The 189Os Mössbauer resonance in MgOs2O6 [P42/mnm] was studied in r2SCAN, where its osmium isomer shift δIS (rel. to Ir-189 source) equals -0.05 mm/s. Within r2SCAN, the 189Os Mössbauer spectrum of La2OsO5 [I4/m] is found to have an osmium isomer shift δIS (rel. to Ir-189 source) of -1.37 mm/s.